## Ir3Co2Ca2B4 (space group Fmmm, #69)
r2SCAN meta-GGA results
colour CIELAB (L*): 75
colour CIELAB (a*): 1
colour CIELAB (b*): 2
colour CIELAB (C*): 2

## GaAlPd2Mg6 (space group Pmm2, #25), uniaxial strain ∥ [010]: +0.5%
LAK results
theoretical band gap: 0.00 eV

## Al4Au3PdLa2 (space group P-4m2, #115)
r2SCAN meta-GGA results
reflectance (450 nm): 51 %
reflectance (550 nm): 50 %
reflectance (633 nm): 55 %
reflectance (650 nm): 57 %

## PdMnNaO4 (space group Imma, #74)
r2SCAN with spin–orbit coupling results
orbital moments (spins along c, Mn): -0.019 μB

## zinc-blende gallium(III) phosphide, Mg_Ga
r2SCAN with HSE06 band edges results
transition level above valence band (0/-1): 0.06 eV
transition level below conduction band (0/-1): 2.21 eV
experiment: GaP (F-43m): defect level above the valence band 60 meV, or 0.06 eV (for Mg, acceptor, Ga site, low temperature), defect level above the valence band 0.06 eV (for Mg, acceptor)

## lanthanum pyrosilicate (space group P1, #1), neutral V_O, Wyckoff 1a, (x, y, z) = (0.32, 0.82, 0.27), O-rich chemical potentials
r2SCAN meta-GGA results
formation energy: 6.09 eV

## In3BiSe6 (space group P2_1/m, #11)
HSE06 hybrid DFT results
theoretical smallest direct gap: 1.841 eV

## Na3ClF2 (space group P-3m1, #164)
PET-MAD-S 1.6 (machine-learned potential) results
formation energy: -2.62 eV per atom